How well do first-principles methods describe cotunnite (PbCl2) (Pnma)?

Band gap: calculated: r2SCAN 4.31 eV; PBEsol 3.74 eV; an optimally tuned hybrid with spin-orbit coupling, on the r2SCAN+rVV10 structure 4.94 eV; vdW-DF-C09 3.67 eV; GW (G0W0@r2SCAN) 5.32 eV; G0W0 with spin-orbit coupling 4.96 eV; GW (G0W0@HSE06) 5.68 eV; SCAN+rVV10 4.17 eV; revTPSS 3.97 eV; AM05 3.77 eV; B3LYP, on the r2SCAN+rVV10 structure 5.21 eV; HSE06 4.81 eV; TASK, on the r2SCAN+rVV10 structure 5.43 eV; PBE0 5.50 eV | measured: 4.88 eV (orthorhombic, 298 K)
Cohesive energy: calculated: diffusion Monte Carlo, on the r2SCAN+rVV10 structure 3.37 eV/atom; RPA, on the r2SCAN+rVV10 structure 3.12 eV/atom; r2SCAN+rVV10 3.37 eV/atom; r2SCAN 3.2 eV/atom | measured: 191.2 kcal/mol, or 2.764 eV per atom
Density: calculated: r2SCAN 5.785 g/cm³; PBEsol 6.025 g/cm³; r2SCAN+rVV10 5.97 g/cm³; HSEsol 5.97 g/cm³ | measured: 5.98 g/cm³ (orthorhombic, 298 K); 5.8053 g/cm³ (288 K); 5.85 g/cm³ (specific gravity); 5.8 g/cm³ (cotunnite)
Thermal expansion at 300 K: calculated: r2SCAN 27.57 10⁻⁶/K; PET-OMAD-S (machine-learned potential) 24.19 10⁻⁶/K; PBEsol 25.82 10⁻⁶/K | measured: 31 10⁻⁶/K (293 to 393 K)
Shear modulus: calculated: r2SCAN+rVV10 12.7 GPa; PBEsol 10.26 GPa; PET-OMAD-S (machine-learned potential) 9.4 GPa; r2SCAN 11 GPa | measured: 10.24 GPa (orthorhombic, single crystal, 298 K, isotropic Hill average from single-crystal elastic constants, Brillouin scattering)
Heat capacity at 300 K: calculated: PBEsol 74.88 J/(K mol PbCl2); r2SCAN 75.27 J/(K mol PbCl2); PET-OMAD-S (machine-learned potential) 74.55 J/(K mol PbCl2) | measured: 77 J/(mol K) (heat capacity, 298 K); 75.67 J/(mol K) (heat capacity, 273 K); 76.9 J/(mol K) (heat capacity, 298.15 K)